Co6LaSi4(20-21) slab in No. 187, terminated by Si over Co2Si2; r2SCAN; work function: 4.17 eV
TaLaO4 in No. 61; HSEsol; net magnetic moment: 0.00 μB per atom
β-Al0.75In0.5Ga0.75O3/β-Ga2O3 on β-Al0.5Ga1.5O3(010); a dielectric-dependent hybrid + spin-orbit coupling; electron barrier from the first layer into the second: 0.104 eV; calculated first layer's gap: 4.94 eV; calculated second layer's gap: 5.16 eV
Sc2TeSe2 in Immm, Mg on Sc's site; HSE06; transition level above valence band (0/-1): 0.00 eV; transition level below conduction band (0/-1): 1.34 eV
Li2O2 in C2/m, Li vacancy; HSE06 (remark: further charges may be stable); transition level above valence band (0/-1): 1.11 eV; transition level below conduction band (0/-1): 3.79 eV
Au5CuMg4 in No. 123; r2SCAN; mean Bader basin volume (Mg): 5.6 Å³; mean Bader basin volume (Cu): 11.8 Å³; mean Bader basin volume (Au): 26.8 Å³
α-Ga2O3 in R-3c, Ga vacancy; HSE06; emission width at 300 K (electron capture at charge -2): 0.73 eV
BiDy3O3 in No. 12; r2SCAN; density: 9.44 g/cm³; energy above competing phases: 30 meV/atom